Calculated properties

Pt2IrSc3 (space group C2/m, #12) by DFT (r2SCAN) → volume 17 Å³/atom
HfSe (space group I4_1md, #109) by vdW-DF3-opt1 → volume 19 Å³/atom
Al3Mn4Ge (space group P4/mmm, #123) by PET-OMat-S (machine-learned potential) (remark: doubtful: it relaxed to a cell whose proportions differ from the given one's by over 8%) → volume 13 Å³/atom
VMgBaF6 (space group P-31c, #163) by r2SCAN+U → volume 16 Å³/atom